DFT results

We ran r2SCAN on tetragonal Ba$_2$NiPtRu$_2$Ge$_4$ (P$\bar{4}$m2, #115) (+2.25% equibiaxial strain in (001), other strain components zero) and found that its DOS near E$_F$ (about ±0.2 eV) is 0.379 states/eV per atom and its avg. in-plane stress (+ = tension) is 4.137 GPa.

When hexagonal ordered ScSb$_{0.5}$As$_{0.5}$ (P6$_3$/mmc, #194) is calculated with r2SCAN, the mean atomic volume is 23 Å3/atom.

When a missing vanadium atom in beta-silver metavanadate (Cm, #8) (2a site at (0.87, 0, 0.3)) is calculated with HSE06 (remark: further charges may be stable), the E(-1/-2) - E$_{VBM}$ is 2.23 eV, the E$_{CBM}$ - E(-1/-2) is 0.62 eV, the E(-2/-4) - E$_{VBM}$ is 2.60 eV and the E$_{CBM}$ - E(-2/-4) is 0.25 eV.

We ran r2SCAN+rVV10 on monoclinic Ba$_3$SbP (P2$_1$/c, #14) and found that its C$_{11}$ is 64.0 GPa, its C$_{12}$ is 18.8 GPa, its C$_{13}$ is 16.8 GPa, its C$_{22}$ is 51.2 GPa, its C$_{23}$ is 23.3 GPa and its C$_{33}$ is 35.3 GPa.